CaSrN2 (C2/m), at 300 K | r2SCAN | lattice thermal conductivity (a) 3.8 W/(m K) | lattice thermal conductivity (b) 6.9 W/(m K) | lattice thermal conductivity (c) 4.7 W/(m K)
TaN (P-62m), (10-10) surface, 16.5 Å film | PBEsol | surface energy 2.97 J/m²
ScS(100) (Fm-3m) grown on Bi(01-12) (R-3m) | r2SCAN+rVV10 | work of separation 0.686 J/m² | shortest distance across 3.09 Å | contact potential -1.32 eV
Ga2AuPdBa (P4/nmm) | r2SCAN | mean Bader charge (Ba) 1.30 e | mean Bader charge (Pd) -0.72 e | mean Bader charge (Au) -1.14 e | mean Bader charge (Ga) 0.28 e
KNpSnBr6 (P-31c) | r2SCAN+U | electrons per atom (filled shells, K 3p) 6.0 | band centre from the valence band top (filled shells, K 3p) -13.24 eV | electrons per atom (filled shells, Np 6d) 1.7 | electrons per atom (filled shells, Np 5f) 4.2 | band centre from the valence band top (filled shells, Np 5f) -0.32 eV | electrons per atom (filled shells, Sn 5s) 2.0
V8WMo (P4/m), 1 + 1 superlattice | r2SCAN | volume 13.8 Å³ per atom
HgCu2SiS4 (I-42m) | HSE06 | electronic permittivity 6.84 | refractive index 2.62 | birefringence 0.114 | reflectance below the gap 0.200 | electronic polarisability 24.2 Å³ per formula unit
film of PbF2(111) (Fm-3m) on Bi2GeTe4(0001) (R-3m) | r2SCAN+rVV10 with HSE06 band edges | valence offset (film less substrate) -2.10 eV | conduction offset (film less substrate) 2.98 eV